Simulation summary

Task: estimate the r2SCAN+SOC result for monoclinic La2SiO5.
Answer: spin-splitting energy ΔE (VB) 0.00 meV, valence-band linear Rashba/Dresselhaus spin-splitting coefficient 0.00 eV Å, energy separation of the spin-split conduction bands 0.00 meV and spin-splitting parameter α of the conduction band 0.00 eV Å

Task: estimate the r2SCAN+SOC result for Cs2SrBr3Cl (space group Immm).
Answer: spin-splitting energy ΔE (VB) 0.00 meV, valence-band linear Rashba/Dresselhaus spin-splitting coefficient 0.00 eV Å, energy separation of the spin-split conduction bands 0.00 meV and spin-splitting parameter α of the conduction band 0.00 eV Å

Q: What does r2SCAN+SOC give for Cs3GaTe3 (space group C2/m)?
A: The spin-splitting energy ΔE (VB) is 0.00 meV, the valence-band linear Rashba/Dresselhaus spin-splitting coefficient is 0.00 eV Å, the energy separation of the spin-split conduction bands is 0.00 meV and the spin-splitting parameter α of the conduction band is 0.00 eV Å.

Q: What does r2SCAN+SOC give for In2WO6 (space group P42/mnm)?
A: The spin-splitting energy ΔE (VB) is 0.00 meV, the valence-band linear Rashba/Dresselhaus spin-splitting coefficient is 0.00 eV Å, the energy separation of the spin-split conduction bands is 0.00 meV and the spin-splitting parameter α of the conduction band is 0.00 eV Å.

Q: What does r2SCAN+SOC give for PbCuScSeS2 (space group Cmcm)?
A: The spin-splitting energy ΔE (VB) is 0.00 meV, the valence-band linear Rashba/Dresselhaus spin-splitting coefficient is 0.00 eV Å, the energy separation of the spin-split conduction bands is 0.00 meV and the spin-splitting parameter α of the conduction band is 0.00 eV Å.

Task: estimate the r2SCAN+SOC result for LiTlCdO3 (space group P21/m).
Answer: spin-splitting energy ΔE (VB) 0.00 meV, valence-band linear Rashba/Dresselhaus spin-splitting coefficient 0.00 eV Å, energy separation of the spin-split conduction bands 0.00 meV and spin-splitting parameter α of the conduction band 0.00 eV Å

Q: What does r2SCAN+SOC give for KLa2AgS4 (space group Cmcm)?
A: The spin-splitting energy ΔE (VB) is 0.00 meV, the valence-band linear Rashba/Dresselhaus spin-splitting coefficient is 0.00 eV Å, the energy separation of the spin-split conduction bands is 0.00 meV and the spin-splitting parameter α of the conduction band is 0.00 eV Å.

Task: estimate the r2SCAN+SOC result for K2CaCr2O8·2H2O (space group P-1).
Answer: spin-splitting energy ΔE (VB) 0.00 meV, valence-band linear Rashba/Dresselhaus spin-splitting coefficient 0.00 eV Å, energy separation of the spin-split conduction bands 0.00 meV and spin-splitting parameter α of the conduction band 0.00 eV Å